Calculated properties

Within hybrid DFT (HSE06), the (001) surface of CoCu3Sn6 in P21/c (4.6 Å film) is found to have an average DOS within approximately ±0.2 eV of the Fermi level of 0.359 states/eV per atom.
ordered PtCd$_{0.5}$Zn$_{0.5}$ in P4/mmm, tetragonal was studied in DFT (r2SCAN), where its average DOS within approximately ±0.2 eV of the Fermi level equals 0.213 states/eV per atom, its average band velocity magnitude at E$_{F}$ equals 11.67 10⁵ m/s, its direction-averaged Drude plasma frequency equals 7.231 eV, its intraband plasma energy for polarisation parallel to the basal plane equals 6.775 eV, its c-axis Drude plasma frequency equals 8.066 eV and its ρ$_{0λ}$ averaged over transport directions equals 11.35 10⁻¹⁶ Ω m².